Calculated properties

| formula | theory | valence band offset (SrGeTeO6 relative to Ag5SbS4) [eV] | conduction band offset (SrGeTeO6 relative to Ag5SbS4) [eV] |
|---|---|---|---|
| SrGeTeO6(11-22) deposited on Ag5SbS4(110) | r2SCAN+rVV10 with HSE06 band edges | -2.37 | 1.39 |